Computed values

Crystal  Space group  Functional  Result
NiPdAs6  C2/m  r²SCAN  d$_{NN}$(Ni–As) 2.40 Å; d$_{NN}$(Pd–As) 2.49 Å
NpPuS$_3$  Pnma, No. 62  r²SCAN  d$_{NN}$(Pu–S) 2.79 Å; d$_{NN}$(Np–S) 2.81 Å
PbPuRuO$_6$  P-31c, No. 163  r²SCAN  d$_{NN}$(Ru–O) 1.96 Å; d$_{NN}$(Pu–O) 2.13 Å; d$_{NN}$(Pb–O) 2.53 Å
gadolinium(III) hydride  P-3c1, No. 165  r²SCAN  first-neighbor distance r(H–H) 2.14 Å; d$_{NN}$(Gd–H) 2.17 Å
KYTi$_2$O$_6$  C2/c, No. 15  r²SCAN  d$_{NN}$(Ti–O) 1.76 Å; d$_{NN}$(Y–O) 2.22 Å; d$_{NN}$(K–O) 2.78 Å
Sc$_2$TiMnSi$_2$  P-4m2, No. 115  r²SCAN  d$_{NN}$(Mn–Si) 2.61 Å; d$_{NN}$(Ti–Si) 2.61 Å; d$_{NN}$(Sc–Si) 2.80 Å
CaMg3Rh2  P6/mmm  r²SCAN  d$_{NN}$(Mg–Rh) 2.64 Å; d$_{NN}$(Ca–Rh) 3.12 Å
ZrGa$_3$Al$_2$  Cmmm, No. 65  r²SCAN  d$_{NN}$(Ga–Al) 2.79 Å; d$_{NN}$(Zr–Ga) 2.79 Å
YPt$_6$Sb  P4/mmm, No. 123  r²SCAN  first-neighbor distance r(Pt–Pt) 2.85 Å; d$_{NN}$(Pt–Sb) 2.85 Å; d$_{NN}$(Y–Pt) 2.88 Å
Ag$_5$Au$_2$Zn$_{12}$  C2/m, No. 12  r²SCAN  d$_{NN}$(Au–Zn) 2.61 Å; first-neighbor distance r(Zn–Zn) 2.64 Å; d$_{NN}$(Ag–Zn) 2.66 Å
Ta$_5$Mo  P4/mmm, No. 123  r²SCAN  d$_{NN}$(Ta–Mo) 2.79 Å; first-neighbor distance r(Ta–Ta) 2.84 Å
CeAgPa$_2$O$_8$  F222, No. 22  r²SCAN  d$_{NN}$(Pa–O) 2.19 Å; d$_{NN}$(Ag–O) 2.21 Å; d$_{NN}$(Ce–O) 2.30 Å
Rb$_2$SrPb$_2$S$_4$  C2/m, No. 12  r2SCAN+rVV10  d$_{NN}$(Pb–S) 2.61 Å; d$_{NN}$(Sr–S) 2.98 Å; d$_{NN}$(Rb–S) 3.28 Å
Ba3Ag2S4  C2/m  r2SCAN+rVV10  d$_{NN}$(Ag–S) 2.58 Å; d$_{NN}$(Ba–S) 3.08 Å
V5S8  P312  r2SCAN+rVV10  d$_{NN}$(V–S) 2.34 Å
mawsonite Cu$_6$Fe$_2$SnS$_8$  -  r²SCAN  d$_{NN}$(Cu–S) 2.26 Å; d$_{NN}$(Fe–S) 2.27 Å; d$_{NN}$(Sn–S) 2.43 Å
Rb$_4$EuI$_6$  R-3c, No. 167  r2SCAN+rVV10  d$_{NN}$(Eu–I) 3.22 Å; d$_{NN}$(Rb–I) 3.62 Å
La3Mg5  Cmmm  r²SCAN  d$_{NN}$(La–Mg) 3.24 Å; first-neighbor distance r(Mg–Mg) 3.31 Å
Na$_6$ICl$_5$  C2/m, No. 12  r2SCAN+rVV10  d$_{NN}$(Na–Cl) 2.70 Å; d$_{NN}$(Na–I) 3.02 Å
VMn$_3$Ir$_4$  Pmmm, No. 47  r²SCAN  d$_{NN}$(Mn–Ir) 2.62 Å; d$_{NN}$(V–Ir) 2.62 Å
Fe4Rh3Pt  Pmma  r²SCAN  d$_{NN}$(Fe–Rh) 2.57 Å; d$_{NN}$(Fe–Pt) 2.61 Å
CaY2F8  Cm  r²SCAN  d$_{NN}$(Y–F) 2.25 Å; d$_{NN}$(Ca–F) 2.35 Å
monoclinic K2TeBr6  P21/c  r2SCAN+rVV10  d$_{NN}$(Te–Br) 2.71 Å; d$_{NN}$(K–Br) 3.29 Å
CaCoNiSi$_2$  I-4m2, No. 119  r²SCAN  d$_{NN}$(Co–Si) 2.28 Å; d$_{NN}$(Ni–Si) 2.28 Å; d$_{NN}$(Ca–Si) 3.06 Å
LiAcNbN3  C2/c  r²SCAN  d$_{NN}$(Nb–N) 1.98 Å; d$_{NN}$(Li–N) 2.20 Å; d$_{NN}$(Ac–N) 2.78 Å
YbCdPb  P-62m, No. 189  r²SCAN  d$_{NN}$(Cd–Pb) 2.96 Å; d$_{NN}$(Yb–Pb) 3.28 Å
Tl$_2$MgCr$_3$F$_{12}$  R-3m, No. 166  r2SCAN+U  d$_{NN}$(Cr–F) 1.92 Å; d$_{NN}$(Mg–F) 1.97 Å; d$_{NN}$(Tl–F) 2.87 Å
chalcomenite (CuSeO$_3$·2H$_2$O)  -  r²SCAN  d$_{NN}$(H–O) 0.97 Å; d$_{NN}$(Se–O) 1.71 Å; d$_{NN}$(Cu–O) 1.95 Å
Be$_2$NpI$_8$  C2/m, No. 12  r2SCAN+rVV10  d$_{NN}$(Be–I) 2.31 Å; d$_{NN}$(Np–I) 2.99 Å
MoFe6Al5  Cmmm  r²SCAN  d$_{NN}$(Fe–Al) 2.51 Å; d$_{NN}$(Mo–Fe) 2.52 Å
La$_2$IrCuSn$_4$  Amm2, No. 38  r²SCAN  d$_{NN}$(Cu–Sn) 2.50 Å; d$_{NN}$(Ir–Sn) 2.57 Å; d$_{NN}$(La–Sn) 3.36 Å
La$_{21}$Mn$_8$In$_7$C$_{12}$  Fm-3m, No. 225  r²SCAN  d$_{NN}$(Mn–C) 1.92 Å; d$_{NN}$(La–C) 2.67 Å; d$_{NN}$(La–In) 3.42 Å